Simulation summary

[r2SCAN+rVV10 with HSE06 band edges] calcium bismuth selenide (Ca2Bi2Se5) [#164], V_{Bi} center, in the growth that favours it most (remark: further charges may be stable): formation energy with Fermi level at valence band top (charge +1) = 1.22 eV, formation energy with Fermi level at valence band top (charge 0) = 2.25 eV, formation energy with Fermi level at valence band top (charge -1) = 2.77 eV, formation energy with Fermi level at valence band top (charge -3) = 3.38 eV
[r2SCAN with HSE06 band edges] La3CuSiS7 [#173], N_{S} center, site 6c at 0.12 0.59 0.28, in the growth that favours it most: formation energy with Fermi level at valence band top (charge +1) = 2.74 eV, formation energy with Fermi level at valence band top (charge 0) = 2.82 eV, formation energy with Fermi level at valence band top (charge -1) = 3.47 eV
[r2SCAN with HSE06 band edges] M-YTaO4 [C2/c], interstitial O, in the growth that favours it most: formation energy with Fermi level at valence band top (charge +2) = 1.24 eV, formation energy with Fermi level at valence band top (charge +1) = 1.79 eV, formation energy with Fermi level at valence band top (charge 0) = 2.68 eV, formation energy with Fermi level at valence band top (charge -1) = 5.61 eV, formation energy with Fermi level at valence band top (charge -2) = 8.26 eV
[r2SCAN+rVV10 with HSE06 band edges] InAsSe3 [#36], V_{Se} center, site 4a at 0 0.08 0.34, in the growth that favours it most (remark: further charges may be stable): formation energy with Fermi level at valence band top (charge +2) = 0.08 eV, formation energy with Fermi level at valence band top (charge +1) = 1.26 eV, formation energy with Fermi level at valence band top (charge 0) = 1.73 eV, formation energy with Fermi level at valence band top (charge -1) = 2.65 eV, formation energy with Fermi level at valence band top (charge -2) = 3.56 eV, formation energy with Fermi level at valence band top (charge -3) = 4.92 eV
[r2SCAN with HSE06 band edges] yttrium copper antimonide (Y3Cu3Sb4) [#220], H_{i} center, in the growth that favours it most: formation energy with Fermi level at valence band top (charge +1) = 1.14 eV, formation energy with Fermi level at valence band top (charge 0) = 1.76 eV, formation energy with Fermi level at valence band top (charge -1) = 2.48 eV
[r2SCAN with HSE06 band edges] lanthanum magnesium nickel oxide (La2MgNiO6) [#148], Cr_{Ni} center, in the growth that favours it most (remark: Its formation energy is below zero at every Fermi level, so either the crystal takes up this defect in bulk, or a competing phase that would limit it isn't listed): formation energy with Fermi level at valence band top (charge +2) = -2.53 eV, formation energy with Fermi level at valence band top (charge +1) = -1.59 eV, formation energy with Fermi level at valence band top (charge 0) = -0.14 eV, formation energy with Fermi level at valence band top (charge -1) = 2.13 eV
[r2SCAN with HSE06 band edges] silver metaphosphate [#14], N_{O} center, site 4e at 0.43 0.63 0.29, in the growth that favours it most (remark: further charges may be stable): formation energy with Fermi level at valence band top (charge 0) = 2.82 eV, formation energy with Fermi level at valence band top (charge -1) = 4.06 eV
[r2SCAN with HSE06 band edges] strontium magnesium nitride (SrMg2N2) [#164], C_{N} center, in the growth that favours it most: formation energy with Fermi level at valence band top (charge +3) = 1.92 eV, formation energy with Fermi level at valence band top (charge +2) = 1.92 eV, formation energy with Fermi level at valence band top (charge 0) = 2.89 eV, formation energy with Fermi level at valence band top (charge -1) = 4.35 eV
[r2SCAN+rVV10 with HSE06 band edges] Ga4Sb3As [I-42m], Ce on Ga's site, in the growth that favours it most: formation energy with Fermi level at valence band top (charge +1) = 2.58 eV, formation energy with Fermi level at valence band top (charge 0) = 2.70 eV, formation energy with Fermi level at valence band top (charge -1) = 3.91 eV, formation energy with Fermi level at valence band top (charge -2) = 5.02 eV
[r2SCAN+rVV10 with HSE06 band edges] Bi(HSeO3)(SeO3) [#9], O_{i} center, in the growth that favours it most (remark: further charges may be stable): formation energy with Fermi level at valence band top (charge 0) = 1.11 eV, formation energy with Fermi level at valence band top (charge -2) = 5.76 eV
[r2SCAN with HSE06 band edges] CsNbB2O6 [Pmn21], B vacancy, in the growth that favours it most: formation energy with Fermi level at valence band top (charge -3) = 12.45 eV
[r2SCAN+rVV10 with HSE06 band edges] indium aluminum antimonide (InAlSb2) [#115], V_{Sb} center, in the growth that favours it most (remark: further charges may be stable): formation energy with Fermi level at valence band top (charge +3) = 2.79 eV, formation energy with Fermi level at valence band top (charge +2) = 2.65 eV, formation energy with Fermi level at valence band top (charge +1) = 2.07 eV, formation energy with Fermi level at valence band top (charge 0) = 2.66 eV, formation energy with Fermi level at valence band top (charge -1) = 3.23 eV, formation energy with Fermi level at valence band top (charge -2) = 4.32 eV